Simulation summary

Task: estimate the r2SCAN result for kesterite ZnAg₂GeS₄ in I4̄.
Answer: electron eff. mass (ab plane) 0.20 m0 and electron effective mass along c 0.19 m0